Computed values

SrMg2PtGe (I4mm) by PET-OMat-S (machine-learned potential) → lowest optical phonon at the zone centre (negative if imaginary) 82.21 cm⁻¹
tantalum phosphide TaP (I4_1md, #109), +2% [001] uniaxial strain by SCAN+rVV10 → volume 15.6 Å³/atom